DFT results

PBEsol+DMFT predicts that wurtzite-stannite Cu2MnSiSe4 has a largest lasting moment of a d shell in the paramagnet of 4.774 μB and a largest instantaneous moment of a d shell of 4.798 μB.

PBEsol+DMFT predicts that Co2AgCu3 (space group P4/mmm) (same cell size and shape as Pt2AgCu3) has a largest lasting moment of a d shell in the paramagnet of 1.669 μB and a largest instantaneous moment of a d shell of 1.868 μB.

PBEsol+DMFT gives Co4PdNi (space group Amm2) a largest lasting moment of a d shell in the paramagnet of 1.096 μB, a largest instantaneous moment of a d shell of 1.725 μB and a mass enhancement of the quasiparticles of 2.556.

PBEsol+DMFT predicts that Hf3RuC2N2 (space group R-3m) has a largest lasting moment of a d shell in the paramagnet of 0.099 μB, a largest instantaneous moment of a d shell of 1.470 μB and a mass enhancement of the quasiparticles of 1.069.

PBEsol+DMFT gives IrNi6Au (space group P4/mmm) a largest lasting moment of a d shell in the paramagnet of 0.345 μB, a largest instantaneous moment of a d shell of 1.055 μB and a mass enhancement of the quasiparticles of 1.802.

PBEsol+DMFT predicts that Ta5Fe (space group Cmmm) has a largest lasting moment of a d shell in the paramagnet of 0.376 μB, a largest instantaneous moment of a d shell of 1.825 μB and a mass enhancement of the quasiparticles of 1.135.

PBEsol+DMFT gives the (10-10) facet of Co2Pd (space group P-62m) (film 7.8 angstroms in thickness) a largest lasting moment of a d shell in the paramagnet of 1.744 μB, a largest instantaneous moment of a d shell of 1.940 μB and a mass enhancement of the quasiparticles of 4.279.

PBEsol+DMFT predicts that VNi2Si2 (space group I4/mmm) has a largest lasting moment of a d shell in the paramagnet of 0.733 μB, a largest instantaneous moment of a d shell of 2.045 μB and a mass enhancement of the quasiparticles of 1.635.

PBEsol+DMFT predicts that MoSiGe (space group P3212) (under biaxial strain of +1.5% in the (0001) plane) has a largest lasting moment of a d shell in the paramagnet of 0.037 μB and a largest instantaneous moment of a d shell of 1.702 μB.

PBEsol+DMFT predicts that YTiCu2 (space group P4/mmm) has a largest lasting moment of a d shell in the paramagnet of 0.472 μB, a largest instantaneous moment of a d shell of 1.721 μB and a mass enhancement of the quasiparticles of 1.235.

PBEsol+DMFT gives MnFe2PdPt2 (space group P4mm) (on the lattice of MnFe2PdNi2) a largest lasting moment of a d shell in the paramagnet of 3.547 μB and a largest instantaneous moment of a d shell of 3.711 μB.

PBEsol+DMFT predicts that B2 RhGa (space group Pm-3m) has a largest lasting moment of a d shell in the paramagnet of 0.048 μB, a largest instantaneous moment of a d shell of 1.171 μB and a mass enhancement of the quasiparticles of 1.089.

PBEsol+DMFT gives Bi substituting for Ti in B2 TiCo (space group Pm-3m) (1 in 16) a largest lasting moment of a d shell in the paramagnet of 0.603 μB and a largest instantaneous moment of a d shell of 1.626 μB.

PBEsol+DMFT gives KCoO2 (space group P4/nmm) (under biaxial strain of +1% in the (001) plane) (remark: not the ground state) a largest lasting moment of a d shell in the paramagnet of 3.661 μB and a largest instantaneous moment of a d shell of 3.699 μB.

PBEsol+DMFT gives TaVSn2Se8 (space group P-1) a largest lasting moment of a d shell in the paramagnet of 1.813 μB and a largest instantaneous moment of a d shell of 2.327 μB.

PBEsol+DMFT predicts that Hf2Zr2NbS10 (space group P3m1) has a largest lasting moment of a d shell in the paramagnet of 0.284 μB, a largest instantaneous moment of a d shell of 1.694 μB and a mass enhancement of the quasiparticles of 1.205.

PBEsol+DMFT gives Cu5O8 (space group F-43m) a largest lasting moment of a d shell in the paramagnet of 0.407 μB, a largest instantaneous moment of a d shell of 1.013 μB and a mass enhancement of the quasiparticles of 1.655.

PBEsol+DMFT predicts that Ru2Ge3 (space group P-4c2) has a largest lasting moment of a d shell in the paramagnet of 0.047 μB and a largest instantaneous moment of a d shell of 1.458 μB.

PBEsol+DMFT predicts that the neutral V_W defect in W4MoO12 (space group I4/mmm) (periodic cell with 34 atoms) has a largest lasting moment of a d shell in the paramagnet of 1.853 μB and a largest instantaneous moment of a d shell of 2.193 μB.

PBEsol+DMFT predicts that MoP2 (space group Cmc21) has a largest lasting moment of a d shell in the paramagnet of 0.079 μB, a largest instantaneous moment of a d shell of 1.705 μB and a mass enhancement of the quasiparticles of 1.079.

PBEsol+DMFT predicts that BaCoO2 (space group Cmme) (under biaxial strain of -1.5% in the (010) plane) has a largest lasting moment of a d shell in the paramagnet of 2.858 μB and a largest instantaneous moment of a d shell of 2.887 μB.

PBEsol+DMFT predicts that MnMoO4 (space group C2/c) (remark: not the ground state) has a largest lasting moment of a d shell in the paramagnet of 4.793 μB and a largest instantaneous moment of a d shell of 4.814 μB.

PBEsol+DMFT gives Nb2Fe3Al (space group P4/mmm) a largest lasting moment of a d shell in the paramagnet of 0.863 μB, a largest instantaneous moment of a d shell of 1.862 μB and a mass enhancement of the quasiparticles of 1.923.

PBEsol+DMFT predicts that TaMnSe5 (space group P21/m) (remark: not the ground state) has a largest lasting moment of a d shell in the paramagnet of 3.639 μB and a largest instantaneous moment of a d shell of 3.795 μB.